Computed values

Within r2SCANh, full-Heusler Ru2VSi is found to have a conventional cell volume of 204.3 Å³ and a number of formula units Z of 4. PdPtZn2Sb2 (P-4m2) was studied in DFT (r2SCAN), where its unit cell volume (6 atoms) equals 114.1 Å³. AgInTe2 (I-42d) was studied in DFT (r2SCAN), where its cell volume V equals 545.6 Å³ and its number of atoms in the cell equals 16. K4Li2Y3H11 (I4mm) was studied in DFT (PBE), where its unit cell volume (40 atoms) equals 690.0 Å³ and its volume per atom equals 17.25 Å³. Within r2SCAN+rVV10, Ag3VO4 (C2/c) is found to have a unit cell volume (Z = 4) of 450.6 Å³ and a volume per atom of 14.08 Å³. Within DFT (r2SCAN), L21 MgNi2Sb is found to have a cell volume V (16 atoms) of 228.2 Å³ and a volume per atom of 14.26 Å³. Within DFT (r2SCAN), OsIr4Ga6Ge2 (I4_122) is found to have a conventional cell volume of 794.6 Å³, a number of formula units Z of 4 and a volume per atom of 15.28 Å³. Within SevenNet-l3i5 (machine-learned potential), La2RuAlO6 (Fm-3m) is found to have a cell volume V of 475.5 Å³ and a number of atoms in the cell of 40.